| Crystal | Symmetry | Theory | Result |
|---|---|---|---|
| ordered Mg0.6Cd0.2Hg0.2Se0.2Te0.8 | P1 | DFT-PBEsol | cell volume V (10 atoms) 322.5 Å³; volume per atom 32.25 Å³ |
| CaSi2 | I41/amd | PET-OMat-S (machine-learned potential) | cell volume V (Z = 4) 251.7 Å³; volume per atom 20.97 Å³ |
| BaAlON | Pbca | r²SCAN+rVV10 | cell volume V (Z = 16) 972.2 Å³ |
| marcasite-type NiAs2 | - | PET-OMat-S (machine-learned potential) | cell volume V 99.40 Å³; number of formula units Z 2 |
| Pd5Tl | Cmmm | DFT-r2SCAN | cell volume V 191.5 Å³; number of formula units Z 2 |
| W3Ni2Al4 | C222 | MACE-MPA-0 (machine-learned potential) | cell volume V 253.5 Å³; number of formula units Z 2 |
| AuBi4 | Ccce | PET-MAD-S 1.6 (machine-learned potential) | cell volume V 598.7 Å³; number of formula units Z 4 |
| Nd2NiMnO6 | P21/c | r²SCAN+U | cell volume V (Z = 2) 228.8 Å³ |
| Sr2ScO3F | P4/nmm | r²SCAN+rVV10 | cell volume V (14 atoms) 208.3 Å³; volume per atom 14.88 Å³ |
| InGaAsSb | P-4m2 | PBEsol+D3 | cell volume V 222.9 Å³; number of formula units Z 2; volume per atom 27.87 Å³ |
| ordered Sc1.5In0.5TiZnN | Fmmm | DFT-PBEsol | cell volume V 627.4 Å³; number of atoms in the cell 40; volume per atom 15.69 Å³ |
| Sc2ZrSe4 | Cmmm | DFT-PBEsol | cell volume V (14 atoms) 302.7 Å³ |
| CsLiSnBr5Cl | P1 | MACE-MPA-0+D3(BJ) (machine-learned potential) | cell volume V (9 atoms) 326.5 Å³; volume per atom 36.28 Å³ |
| Fe2CoNi | P4/mmm | DFT-PBEsol | cell volume V 43.91 Å³; number of atoms in the cell 4 |
| NaMoCl6 | P-1 | r²SCAN+U+rVV10 | cell volume V (Z = 1) 196.5 Å³ |
| Sc3CrO6 | R-3 | r²SCAN+rVV10 | cell volume V (hexagonal axes) 675.6 Å³; number of formula units Z 6 |
| Ca5Y3Cu8O16 | P4/mmm | DFT-r2SCAN | cell volume V 375.0 Å³; number of atoms in the cell 32 |
| CuAg | P6/mmm | r²SCAN+D3(BJ)-ATM | cell volume V (Z = 3) 97.85 Å³ |
| Ra2AgSb | Fm-3m | r²SCAN+rVV10 | cell volume V 608.6 Å³; number of formula units Z 4 |
| Rb2Zn2OSeS | Cm | HISS | cell volume V (14 atoms) 322.4 Å³; volume per atom 23.03 Å³ |
| K2Ta15O32 | R-3 | DFT-r2SCAN | cell volume V (hexagonal axes, 147 atoms) 1887 Å³ |
| Cr4RhPt | F-43m | PET-OMat-S (machine-learned potential) | cell volume V 301.6 Å³; number of atoms in the cell 24 |
| AlBiO4 | I-4 | MACE-MPA-0 (machine-learned potential) | cell volume V (Z = 2) 236.1 Å³ |
| SrPd2Ga | R-3m | BEEF-vdW | cell volume V (hexagonal axes, Z = 3) 274.2 Å³ |